Ba2LuInSe5 (space group Cmc2_1) by r2SCAN+rVV10 -> constant-volume specific heat capacity at 298 K 0.227 J/g·K
Sc10Sn3Bi3 (space group P-62m), 119Sn Mössbauer parameters by r2SCAN meta-GGA -> δ(Sn) relative to CaSnO3 or SnO2 1.78 mm/s, ΔE_Q(Sn) -0.93 mm/s, V_zz(Sn) 10.9 ×10²¹ V/m², tin electric field gradient (EFG) asymmetry parameter 0.41
ZrNbCo (space group Ima2) by r2SCAN meta-GGA -> magnetic moment 0.0 μ_B/atom
Pd6PtGe (space group Cmmm) by r2SCAN meta-GGA -> average Pd Bader charge -0.05 e, average Pt Bader charge -0.26 e, average Ge Bader charge 0.55 e
ZnMn3Nb2O9 (space group P3c1) by r2SCAN+U shifted to the HSE06 gap -> energy at which direct absorption first reaches 1 per micrometre 3.45 eV, calculated E_onset − E_g 0.21 eV, energy at which direct absorption first reaches 10 per micrometre 4.08 eV, α_direct at λ = 589 nm 0.00 per μm, ideal solar cell efficiency for a 0.5 μm thick absorber with direct absorption only 1.5 %
ZnFeF5 (space group P-1) by r2SCAN+U -> bulk modulus B 61 GPa
Cs3Lu2Cl9 (space group R-3c) by r2SCAN+rVV10 -> 5p-projected electron count per Cs site in the occupied bands 6.0, Cs 5p-band center vs. VBM (occupied states) -5.74 eV, 5d-projected electron count per Lu site in the occupied bands 1.8, 4f-projected electron count per Lu site in the occupied bands 14, Lu 4f-band center vs. VBM (occupied states) -2.44 eV, 3p-projected electron count per Cl site in the occupied bands 5.5
NaCdSb (space group Pnma) by r2SCAN+rVV10 -> energy above the convex hull 10 meV/atom, atomisation energy per atom 2.18 eV atom⁻¹, density 5.39 g/cm3, energy of formation including the spin-orbit interaction -0.424 eV atom⁻¹
RaUO3 (space group Imma) by r2SCAN+U -> magnitude of m_s(U) with SOC 1.57 Bohr magnetons
KTcCl3 (space group C2/c) by r2SCAN+rVV10 (remark: has imaginary modes) -> lowest phonon frequency ω_min (imaginary shown as negative) -16 cm-1, largest phonon frequency in the Brillouin zone 401 cm-1
fluorite calcium fluoride, complex formed by a native fluorine interstitial and a calcium vacancy by r2SCAN meta-GGA -> (0/1-) thermodynamic transition level above the valence band edge 0.52 eV, (1-/2-) thermodynamic transition level above the valence band edge 1.42 eV
MgTaRhIr (space group I-4m2) by r2SCAN meta-GGA -> 5d-projected electron count per Ta site in the occupied bands 3.9, centroid of the occupied Ta 5d PDOS (E_F = 0) -3.67 eV, 4d-projected electron count per Rh site in the occupied bands 8.4, centroid of the occupied Rh 4d PDOS (E_F = 0) -3.35 eV, 5d-projected electron count per Ir site in the occupied bands 8.1, centroid of the occupied Ir 5d PDOS (E_F = 0) -3.63 eV